First-principles data

Crystal & Space group & Functional & Result \\
\hline
CrNi5Pt6 & Immm & r2SCAN & conventional cell volume 319.2 Å³; number of formula units Z 2 \\
Sc4Ru2RhGa & R-3m & r2SCAN & conventional cell volume (hexagonal axes, Z = 3) 404.4 Å³ \\
HgB2Te4 & I-4 & r2SCAN & conventional cell volume 366.7 Å³; number of atoms in the cell 14 \\
Al2PI2Br & I-4 & PBE0 & conventional cell volume 3017 Å³; number of formula units Z 16 \\
pyrite-type platinum diarsenide & - & PBE & conventional cell volume (12 atoms) 222.4 Å³ \\
iridarsenite (iridium diarsenide) & - & revPBE & conventional cell volume 219.0 Å³; number of atoms in the cell 12 \\
rhombohedral KInO$_{2}$ & #166 & PET-OMat-S (machine-learned potential) & conventional cell volume (hexagonal axes, Z = 3) 181.1 Å³ \\
γ-brass Ni$_{2}$Zn$_{11}$ & - & r2SCAN & conventional cell volume 684.8 Å³; number of formula units Z 4; volume per atom 13.17 Å³ \\